Computed values

[r2SCAN+rVV10] K2PdSe2 [Immm]: unit cell volume (Z = 2) = 264.6 Å³, volume per atom = 26.46 Å³
[rVV10] bixbyite-type Tm2S3: unit cell volume (Z = 16) = 1994 Å³
[GGA-PBEsol] Au4ZnGe2 [P4/mmm]: unit-cell volume (7 atoms) = 124.1 Å³
[r²SCAN] Hf3S4 [Amm2]: unit-cell volume (Z = 2) = 268.9 Å³, volume per atom = 19.21 Å³
[r2SCAN+rVV10] CsTa(PO4)2 [P-3]: conventional cell volume (Z = 1) = 193.4 Å³
[r²SCAN] MgCuAs [P4/nmm]: cell volume V = 98.28 Å³, number of formula units Z = 2
[GGA-PBEsol] ZnPb4Te2Se3 [Cm]: cell volume (20 atoms) = 582.3 Å³, volume per atom = 29.12 Å³
[GGA-PBEsol] RbNa2Bi [Pmmn]: cell volume (8 atoms) = 298.9 Å³